Computed values

1. Al3 Ga2 P3 Se3 [Pmm2]: MACE-MPA-0 (machine-learned potential) volume of the unit cell 252.0 Å³, number of atoms in the cell 11, volume per atom 22.91 Å³
2. C15 HfV2 [Fd-3m]: DFT (r2SCAN) conventional cell volume (Z = 8) 403.7 Å³, volume per atom 16.82 Å³
3. Be1 Pb1 S4 Zn2 [P3m1]: hybrid DFT (HSE06) cell volume V (Z = 1) 171.2 Å³, volume per atom 21.40 Å³
4. ScB5N6 [P-62m]: PET-OMat-S+D3(BJ) (machine-learned potential) unit cell volume 112.1 Å³, number of formula units Z 1
5. Ba1 Ge1 N2 [Cmce]: DFT (PBEsol) cell volume V (Z = 8) 520.0 Å³
6. C$_{12}$H$_{12}$N$_2$O$_5$ [P-1]: r2SCAN+rVV10 conventional cell volume (62 atoms) 548.7 Å³, volume per atom 8.850 Å³
7. Hg5 Mg1 S2 Te4 [P3m1]: DFT (r2SCAN) unit cell volume 383.7 Å³, number of formula units Z 1, volume per atom 31.97 Å³
8. O6 Se1 Sn1 Zn1 [P312]: DFT (PBEsol) volume of the unit cell (Z = 1) 99.38 Å³, volume per atom 11.04 Å³
9. H6 Lu1 Na1 Ru1 [F-43m]: PET-OMAD-S (machine-learned potential) volume of the unit cell 322.2 Å³, number of formula units Z 4, volume per atom 8.951 Å³
10. HfRu2TiO8 [Cmmm]: PET-OMAD-S (machine-learned potential) cell volume V 262.6 Å³, number of formula units Z 2
11. Cs3 Cu8 Se6 [C2/m]: DFT (r2SCAN) unit cell volume 765.3 Å³, number of atoms in the cell 34
12. C19H16N4O [Cc]: r2SCAN+rVV10 unit cell volume (Z = 4) 1562 Å³
13. Bi4 Te5 [P-3m1]: r2SCAN+rVV10 cell volume V (27 atoms) 948.5 Å³
14. Ga1 Hf3 N2 [Immm]: HISS+SOC unit cell volume (Z = 2) 170.5 Å³
15. Y5N4 [I4/m]: DFT (r2SCAN) cell volume (Z = 2) 298.4 Å³
16. V3Ru [Immm]: DFT (LDA) unit cell volume (8 atoms) 101.0 Å³
17. ordered Lu$_2$Te$_{0.5}$S$_{2.5}$ [Pm]: PET-MAD-S 1.6 (machine-learned potential) unit cell volume 252.0 Å³, number of atoms in the cell 10
18. Ba(IO$_3$)$_2$·H$_2$O [C2/c]: RPBE volume of the unit cell 880.3 Å³, number of formula units Z 4
19. Mg1 O6 Si2 Zn1 [Cm]: rigid-ion Morse (force field) volume of the unit cell 200.8 Å³, number of atoms in the cell 20
20. Ge3 Pb1 [P-4m2]: BLYP unit cell volume (Z = 1) 124.4 Å³
21. F2 Hf1 Mo1 N2 [P-4m2]: SevenNet-l3i5 (machine-learned potential) conventional cell volume (Z = 1) 73.29 Å³, volume per atom 12.21 Å³
22. Bi2 Se1 Te2 [Immm]: HISS unit cell volume 341.3 Å³, number of formula units Z 2
23. Ge4 Ir1 Ni1 [P4/mmm]: MS0 unit cell volume 95.60 Å³, number of formula units Z 1
24. Bi1 K4 O12 Ta3 [Im-3m]: DFT (PBEsol) conventional cell volume (Z = 2) 524.0 Å³